Simulation summary

[r2SCAN] LaMoPO [P4/nmm]: interband part of Im ε(ω) at a photon energy of 3 eV = 16, interband part of Im ε(ω) at a photon energy of 5 eV = 9.0
[r2SCAN] Nb5W4Mo [P4/mmm]: interband part of Im ε(ω) at a photon energy of 0.5 eV = 44, interband part of Im ε(ω) at a photon energy of 0.75 eV = 29, interband part of Im ε(ω) at a photon energy of 1 eV = 24, interband part of Im ε(ω) at a photon energy of 1.25 eV = 24, interband part of Im ε(ω) at a photon energy of 1.5 eV = 26, interband part of Im ε(ω) at a photon energy of 2 eV = 18
[r2SCAN] Ru2Ir [Cm]: interband part of Im ε(ω) at a photon energy of 3 eV = 32, interband part of Im ε(ω) at a photon energy of 5 eV = 9.0
[r2SCAN] CaScSn [P4/nmm]: interband part of Im ε(ω) at a photon energy of 0.5 eV = 8.0, interband part of Im ε(ω) at a photon energy of 0.75 eV = 8.5, interband part of Im ε(ω) at a photon energy of 1 eV = 12, interband part of Im ε(ω) at a photon energy of 1.25 eV = 7.7, interband part of Im ε(ω) at a photon energy of 1.5 eV = 12, interband part of Im ε(ω) at a photon energy of 2 eV = 15
[r2SCAN] SrGa2Al [Pnma]: interband part of Im ε(ω) at a photon energy of 0.5 eV = 19, interband part of Im ε(ω) at a photon energy of 0.75 eV = 16, interband part of Im ε(ω) at a photon energy of 1 eV = 28, interband part of Im ε(ω) at a photon energy of 1.25 eV = 20, interband part of Im ε(ω) at a photon energy of 1.5 eV = 21, interband part of Im ε(ω) at a photon energy of 2 eV = 22
[r2SCAN] Y4Pd3Al16 [P4/mmm]: interband part of Im ε(ω) at a photon energy of 3 eV = 20, interband part of Im ε(ω) at a photon energy of 5 eV = 8.2
[r2SCAN] Fe3Al [P63/mmc]: interband part of Im ε(ω) at a photon energy of 3 eV = 14, interband part of Im ε(ω) at a photon energy of 5 eV = 6.2
[r2SCAN+rVV10] Sr2RhPdBi4 [Amm2]: interband part of Im ε(ω) at a photon energy of 3 eV = 9.3, interband part of Im ε(ω) at a photon energy of 5 eV = 7.1
[r2SCAN] ScRhGaAl4 [P4/mmm]: interband part of Im ε(ω) at a photon energy of 0.5 eV = 25, interband part of Im ε(ω) at a photon energy of 0.75 eV = 20, interband part of Im ε(ω) at a photon energy of 1 eV = 17, interband part of Im ε(ω) at a photon energy of 1.25 eV = 17, interband part of Im ε(ω) at a photon energy of 1.5 eV = 19, interband part of Im ε(ω) at a photon energy of 2 eV = 21
[r2SCAN] Ca2Ag2Ge [C2/c]: interband part of Im ε(ω) at a photon energy of 0.5 eV = 28, interband part of Im ε(ω) at a photon energy of 0.75 eV = 29, interband part of Im ε(ω) at a photon energy of 1 eV = 34, interband part of Im ε(ω) at a photon energy of 1.25 eV = 36, interband part of Im ε(ω) at a photon energy of 1.5 eV = 32, interband part of Im ε(ω) at a photon energy of 2 eV = 21
[r2SCAN] B2 MgPd: interband part of Im ε(ω) at a photon energy of 3 eV = 6.4, interband part of Im ε(ω) at a photon energy of 5 eV = 3.8
[r2SCAN] LaFeNi4 [P-6m2]: interband part of Im ε(ω) at a photon energy of 0.5 eV = 46, interband part of Im ε(ω) at a photon energy of 0.75 eV = 46, interband part of Im ε(ω) at a photon energy of 1 eV = 53, interband part of Im ε(ω) at a photon energy of 1.25 eV = 46, interband part of Im ε(ω) at a photon energy of 1.5 eV = 33, interband part of Im ε(ω) at a photon energy of 2 eV = 25
[r2SCAN+rVV10] ScTeS [Cmcm]: interband part of Im ε(ω) at a photon energy of 0.5 eV = 4.5, interband part of Im ε(ω) at a photon energy of 0.75 eV = 1.7, interband part of Im ε(ω) at a photon energy of 1 eV = 1.9, interband part of Im ε(ω) at a photon energy of 1.25 eV = 2.8, interband part of Im ε(ω) at a photon energy of 1.5 eV = 3.8, interband part of Im ε(ω) at a photon energy of 2 eV = 7.1
[r2SCAN] La2YMgC [P4/mmm]: interband part of Im ε(ω) at a photon energy of 0.5 eV = 44, interband part of Im ε(ω) at a photon energy of 0.75 eV = 34, interband part of Im ε(ω) at a photon energy of 1 eV = 22, interband part of Im ε(ω) at a photon energy of 1.25 eV = 14, interband part of Im ε(ω) at a photon energy of 1.5 eV = 12, interband part of Im ε(ω) at a photon energy of 2 eV = 17
[r2SCAN] SrIrPdAl2 [P4/nmm]: interband part of Im ε(ω) at a photon energy of 3 eV = 9.3, interband part of Im ε(ω) at a photon energy of 5 eV = 3.8
[r2SCAN] La3Mg3Ga8 [Immm]: interband part of Im ε(ω) at a photon energy of 3 eV = 19, interband part of Im ε(ω) at a photon energy of 5 eV = 6.1
[r2SCAN+rVV10] Y2SiTe [R-3m]: interband part of Im ε(ω) at a photon energy of 0.5 eV = 11, interband part of Im ε(ω) at a photon energy of 0.75 eV = 11, interband part of Im ε(ω) at a photon energy of 1 eV = 13, interband part of Im ε(ω) at a photon energy of 1.25 eV = 15, interband part of Im ε(ω) at a photon energy of 1.5 eV = 14, interband part of Im ε(ω) at a photon energy of 2 eV = 11
[r2SCAN] Sc2ZrAl [I4/mmm]: interband part of Im ε(ω) at a photon energy of 0.5 eV = 50, interband part of Im ε(ω) at a photon energy of 0.75 eV = 43, interband part of Im ε(ω) at a photon energy of 1 eV = 34, interband part of Im ε(ω) at a photon energy of 1.25 eV = 30, interband part of Im ε(ω) at a photon energy of 1.5 eV = 28, interband part of Im ε(ω) at a photon energy of 2 eV = 21
[r2SCAN] CuPtSbS2 [Cmc21]: interband part of Im ε(ω) at a photon energy of 3 eV = 12, interband part of Im ε(ω) at a photon energy of 5 eV = 7.9
[r2SCAN] Ag2ZnBi [P4/mmm]: interband part of Im ε(ω) at a photon energy of 0.5 eV = 35, interband part of Im ε(ω) at a photon energy of 0.75 eV = 44, interband part of Im ε(ω) at a photon energy of 1 eV = 51, interband part of Im ε(ω) at a photon energy of 1.25 eV = 65, interband part of Im ε(ω) at a photon energy of 1.5 eV = 42, interband part of Im ε(ω) at a photon energy of 2 eV = 23
[r2SCAN] Y2TaNbGe2 [P-4m2]: interband part of Im ε(ω) at a photon energy of 3 eV = 18, interband part of Im ε(ω) at a photon energy of 5 eV = 8.4
[r2SCAN] Nb2WAu [Cmmm]: interband part of Im ε(ω) at a photon energy of 3 eV = 18, interband part of Im ε(ω) at a photon energy of 5 eV = 16
[r2SCAN] Y5Sc4Ir4 [I4/m]: interband part of Im ε(ω) at a photon energy of 3 eV = 16, interband part of Im ε(ω) at a photon energy of 5 eV = 8.8
[r2SCAN] ordered Mg0.5Zn2.5Ti2 [P4/mmm]: interband part of Im ε(ω) at a photon energy of 0.5 eV = 42, interband part of Im ε(ω) at a photon energy of 0.75 eV = 26, interband part of Im ε(ω) at a photon energy of 1 eV = 30, interband part of Im ε(ω) at a photon energy of 1.25 eV = 29, interband part of Im ε(ω) at a photon energy of 1.5 eV = 26, interband part of Im ε(ω) at a photon energy of 2 eV = 19
[r2SCAN] Sc2Pd3 [Cmcm]: interband part of Im ε(ω) at a photon energy of 3 eV = 9.2, interband part of Im ε(ω) at a photon energy of 5 eV = 11
[r2SCAN] Sr2PdCu3As4 [P-4m2]: interband part of Im ε(ω) at a photon energy of 0.5 eV = 68, interband part of Im ε(ω) at a photon energy of 0.75 eV = 54, interband part of Im ε(ω) at a photon energy of 1 eV = 27, interband part of Im ε(ω) at a photon energy of 1.25 eV = 10, interband part of Im ε(ω) at a photon energy of 1.5 eV = 5.9, interband part of Im ε(ω) at a photon energy of 2 eV = 5.0
[r2SCAN] Y4Co7Si6 [Im-3m]: interband part of Im ε(ω) at a photon energy of 0.5 eV = 36, interband part of Im ε(ω) at a photon energy of 0.75 eV = 30, interband part of Im ε(ω) at a photon energy of 1 eV = 24, interband part of Im ε(ω) at a photon energy of 1.25 eV = 21, interband part of Im ε(ω) at a photon energy of 1.5 eV = 27, interband part of Im ε(ω) at a photon energy of 2 eV = 25
[r2SCAN] LaPtGaAl2 [I4mm]: interband part of Im ε(ω) at a photon energy of 0.5 eV = 44, interband part of Im ε(ω) at a photon energy of 0.75 eV = 48, interband part of Im ε(ω) at a photon energy of 1 eV = 41, interband part of Im ε(ω) at a photon energy of 1.25 eV = 26, interband part of Im ε(ω) at a photon energy of 1.5 eV = 26, interband part of Im ε(ω) at a photon energy of 2 eV = 20
[r2SCAN] La3Ni4Al2 [C2/m]: interband part of Im ε(ω) at a photon energy of 3 eV = 13, interband part of Im ε(ω) at a photon energy of 5 eV = 5.4
[r2SCAN] Ti4P3 [I-43d]: interband part of Im ε(ω) at a photon energy of 3 eV = 13, interband part of Im ε(ω) at a photon energy of 5 eV = 12
[r2SCAN] Pd5Pt6Bi [Immm]: interband part of Im ε(ω) at a photon energy of 3 eV = 13, interband part of Im ε(ω) at a photon energy of 5 eV = 5.3
[r2SCAN] PdTi4S8 [F-43m]: interband part of Im ε(ω) at a photon energy of 3 eV = 6.5, interband part of Im ε(ω) at a photon energy of 5 eV = 10